Simulation summary

Compound, Symmetry, Case, Method, Work function [eV]
(221)-oriented Bi₃Ba surface, Pm3̄m, -, r²SCAN+rVV10, 3.49
(112̄0)-oriented Ni₅Co surface, P6̄m2, 7.3 Å film, r²SCAN, 4.26
(201)-oriented InNi₂Nd₂ surface, P4/mbm, "outermost layer Ni, subsurface Nd", r²SCAN, 3.24
(110)-oriented Ta₂CN surface, P4/mmm, -, r²SCAN, 3.53
(211)-oriented Bi₄Pt₃La₃ surface, I4̄3d, "outermost layer Pt, subsurface Bi", r²SCAN+rVV10, 3.87
(101)-oriented GaAu₂Na surface, Pnma, -, r²SCAN, 3.25
(001)-oriented Zr₂Y₃N₄ surface, C2/m, -, r²SCAN, 3.61
(0001)-oriented Mo₁₃N₂₄ surface, P6̄m2, -, r²SCAN+rVV10, 7.10
(102)-oriented Zn₂BaSb₂ surface, Pnma, -, PBEsol, 2.93
(011)-oriented Al₂InPd₃Y₃ surface, Amm2, "outermost layer In, subsurface Pd", r²SCAN, 4.14
(110)-oriented In₄ZrSc₅ surface, P4/mmm, 9.3 Å film, optB88-vdW, 3.88
(111)-oriented CsCl-type rhodium aluminide surface, -, "outermost layer a half layer of Rh, subsurface Al", r²SCAN, 4.70
Ta2W2C3, R-3m, (10-17) surface, r²SCAN, 3.90
(100)-oriented Zn₆TaMg surface, Fm3̄m, -, r²SCAN, 4.19
VMo3, Fm-3m, (221) surface, r²SCAN, 4.08
(101̄1)-oriented Ag₂Nb surface, P6/mmm, -, r²SCAN, 4.34